DFT results

Compound & Space group & Method & Result \\
\hline
ZnGa6SiN8 & #111 & PBEsol & volume of the conventional unit cell 177.9 Å³; number of atoms in the cell 16 \\
SnZnSe2 & #166 & PBE & volume of the conventional unit cell (hexagonal axes) 283.9 Å³; number of atoms in the cell 12 \\
Be2TeO & #65 & r2SCAN & volume of the conventional unit cell 230.4 Å³; number of formula units Z 4 \\
Sc2AsS & R-3m & PET-OMat-S (machine-learned potential) & volume of the conventional unit cell (hexagonal axes) 230.8 Å³; number of formula units Z 3; volume per atom 19.24 Å³ \\